{"formula": "ScZrP2", "sg": "P4/mmm", "xc": "GGA-PBEsol", "volume of the unit cell [Å³]": 71.81, "number of formula units Z": 1}
{"formula": "VCo2Zn", "sg": "Fm-3m", "xc": "r²SCAN", "volume of the unit cell (Z = 4) [Å³]": 183.7, "volume per atom [Å³]": 11.48}
{"formula": "antimony selenoiodide", "sg": "Pnma, #62", "xc": "PET-OMAD-S+D3(BJ) (machine-learned potential)", "volume of the unit cell [Å³]": 337.3, "number of atoms in the cell": 12}
{"formula": "Ba2InF7", "sg": "P212121", "xc": "r²SCAN", "volume of the unit cell (40 atoms) [Å³]": 642.0, "volume per atom [Å³]": 16.05}
{"formula": "C3Ca2", "sg": "Pnnm, #58", "xc": "MACE-MPA-0 (machine-learned potential)", "volume of the unit cell [Å³]": 167.2, "number of formula units Z": 2}
{"formula": "InSbTe3", "sg": "R3m, #160", "xc": "LDA", "volume of the unit cell (hexagonal axes, Z = 3) [Å³]": 456.0}
{"formula": "AsGa4N3", "sg": "Cm, #8", "xc": "GGA-PBEsol", "volume of the unit cell (16 atoms) [Å³]": 221.5, "volume per atom [Å³]": 13.84}
{"formula": "2H-tungsten ditelluride", "xc": "rev-vdW-DF2", "volume of the unit cell (Z = 2) [Å³]": 152.9, "volume per atom [Å³]": 25.48}
{"formula": "Bi4SY5", "sg": "I4/m, #87", "xc": "PET-OMat-S (machine-learned potential)", "volume of the unit cell (20 atoms) [Å³]": 594.0}
{"formula": "C13H9N5O5Zn", "sg": "C2/c, #15", "xc": "r²SCAN+rVV10", "volume of the unit cell [Å³]": 1250, "number of formula units Z": 4, "volume per atom [Å³]": 9.470}
{"formula": "Ba2Br2Te", "sg": "P-3m1, #164", "xc": "r²SCAN", "volume of the unit cell (5 atoms) [Å³]": 203.2}
{"formula": "CdMg2Se5Zn2", "sg": "Imm2, #44", "xc": "r²SCAN", "volume of the unit cell [Å³]": 505.6, "number of formula units Z": 2, "volume per atom [Å³]": 25.28}